First-principles data

r²SCAN run on KPr(SeO4)2 (P21/c) finished: vibrational Helmholtz energy A_vib at 50 K = 69 meV atom⁻¹, vibrational Helmholtz energy A_vib at 100 K = 66 meV atom⁻¹, vibrational Helmholtz energy A_vib at 200 K = 54 meV atom⁻¹, vibrational Helmholtz energy A_vib at 298 K = 34 meV atom⁻¹, vibrational Helmholtz energy A_vib at 600 K = -62 meV atom⁻¹, vibrational Helmholtz energy A_vib at 1000 K = -243 meV atom⁻¹
r²SCAN+U run on Ti3O5 (C2/m) finished: vibrational Helmholtz energy A_vib at 50 K = 70 meV atom⁻¹, vibrational Helmholtz energy A_vib at 100 K = 69 meV atom⁻¹, vibrational Helmholtz energy A_vib at 200 K = 62 meV atom⁻¹, vibrational Helmholtz energy A_vib at 298 K = 48 meV atom⁻¹, vibrational Helmholtz energy A_vib at 600 K = -30 meV atom⁻¹, vibrational Helmholtz energy A_vib at 1000 K = -189 meV atom⁻¹
r²SCAN run on ScAlCO (P63mc) finished: vibrational Helmholtz energy A_vib at 50 K = 79 meV atom⁻¹, vibrational Helmholtz energy A_vib at 100 K = 78 meV atom⁻¹, vibrational Helmholtz energy A_vib at 200 K = 73 meV atom⁻¹, vibrational Helmholtz energy A_vib at 298 K = 62 meV atom⁻¹, vibrational Helmholtz energy A_vib at 600 K = -5 meV atom⁻¹, vibrational Helmholtz energy A_vib at 1000 K = -149 meV atom⁻¹
r²SCAN run on Ag2AlCr2S6 (C2/m) finished: vibrational Helmholtz energy A_vib at 50 K = 42 meV atom⁻¹, vibrational Helmholtz energy A_vib at 100 K = 38 meV atom⁻¹, vibrational Helmholtz energy A_vib at 200 K = 22 meV atom⁻¹, vibrational Helmholtz energy A_vib at 298 K = -3 meV atom⁻¹, vibrational Helmholtz energy A_vib at 600 K = -123 meV atom⁻¹, vibrational Helmholtz energy A_vib at 1000 K = -339 meV atom⁻¹
r²SCAN run on CaRh2Sn (Fm-3m) finished: vibrational Helmholtz energy A_vib at 50 K = 28 meV atom⁻¹, vibrational Helmholtz energy A_vib at 100 K = 25 meV atom⁻¹, vibrational Helmholtz energy A_vib at 200 K = 5 meV atom⁻¹, vibrational Helmholtz energy A_vib at 298 K = -26 meV atom⁻¹, vibrational Helmholtz energy A_vib at 600 K = -165 meV atom⁻¹, vibrational Helmholtz energy A_vib at 1000 K = -408 meV atom⁻¹
r²SCAN run on ZnBeSe2 (I-42d) finished: vibrational Helmholtz energy A_vib at 50 K = 43 meV atom⁻¹, vibrational Helmholtz energy A_vib at 100 K = 40 meV atom⁻¹, vibrational Helmholtz energy A_vib at 200 K = 25 meV atom⁻¹, vibrational Helmholtz energy A_vib at 298 K = 0.0 meV atom⁻¹, vibrational Helmholtz energy A_vib at 600 K = -118 meV atom⁻¹, vibrational Helmholtz energy A_vib at 1000 K = -331 meV atom⁻¹
r²SCAN run on Cu2HgGeTe2S2 (Fmm2) finished: vibrational Helmholtz energy A_vib at 50 K = 26 meV atom⁻¹, vibrational Helmholtz energy A_vib at 100 K = 19 meV atom⁻¹, vibrational Helmholtz energy A_vib at 200 K = -6 meV atom⁻¹, vibrational Helmholtz energy A_vib at 298 K = -43 meV atom⁻¹, vibrational Helmholtz energy A_vib at 600 K = -198 meV atom⁻¹, vibrational Helmholtz energy A_vib at 1000 K = -463 meV atom⁻¹
r²SCAN+U run on NiCoFeF6 (P42nm) finished: vibrational Helmholtz energy A_vib at 50 K = 51 meV atom⁻¹, vibrational Helmholtz energy A_vib at 100 K = 49 meV atom⁻¹, vibrational Helmholtz energy A_vib at 200 K = 38 meV atom⁻¹, vibrational Helmholtz energy A_vib at 298 K = 18 meV atom⁻¹, vibrational Helmholtz energy A_vib at 600 K = -82 meV atom⁻¹, vibrational Helmholtz energy A_vib at 1000 K = -272 meV atom⁻¹
r²SCAN+rVV10 run on ordered Mg0.5Hg0.25Zn0.25Se (I-42m) finished: vibrational Helmholtz energy A_vib at 50 K = 29 meV atom⁻¹, vibrational Helmholtz energy A_vib at 100 K = 23 meV atom⁻¹, vibrational Helmholtz energy A_vib at 200 K = 0.0 meV atom⁻¹, vibrational Helmholtz energy A_vib at 298 K = -34 meV atom⁻¹, vibrational Helmholtz energy A_vib at 600 K = -181 meV atom⁻¹, vibrational Helmholtz energy A_vib at 1000 K = -435 meV atom⁻¹
r²SCAN+U run on MnHfSnO6 (P42nm) finished: vibrational Helmholtz energy A_vib at 50 K = 72 meV atom⁻¹, vibrational Helmholtz energy A_vib at 100 K = 70 meV atom⁻¹, vibrational Helmholtz energy A_vib at 200 K = 63 meV atom⁻¹, vibrational Helmholtz energy A_vib at 298 K = 49 meV atom⁻¹, vibrational Helmholtz energy A_vib at 600 K = -31 meV atom⁻¹, vibrational Helmholtz energy A_vib at 1000 K = -190 meV atom⁻¹
r²SCAN run on YCuSe2 (C2/m) finished: vibrational Helmholtz energy A_vib at 50 K = 25 meV atom⁻¹, vibrational Helmholtz energy A_vib at 100 K = 20 meV atom⁻¹, vibrational Helmholtz energy A_vib at 200 K = -3 meV atom⁻¹, vibrational Helmholtz energy A_vib at 298 K = -37 meV atom⁻¹, vibrational Helmholtz energy A_vib at 600 K = -185 meV atom⁻¹, vibrational Helmholtz energy A_vib at 1000 K = -441 meV atom⁻¹
r²SCAN run on MnCu4Sn (F-43m) finished: vibrational Helmholtz energy A_vib at 50 K = 27 meV atom⁻¹, vibrational Helmholtz energy A_vib at 100 K = 23 meV atom⁻¹, vibrational Helmholtz energy A_vib at 200 K = 1 meV atom⁻¹, vibrational Helmholtz energy A_vib at 298 K = -31 meV atom⁻¹, vibrational Helmholtz energy A_vib at 600 K = -174 meV atom⁻¹, vibrational Helmholtz energy A_vib at 1000 K = -423 meV atom⁻¹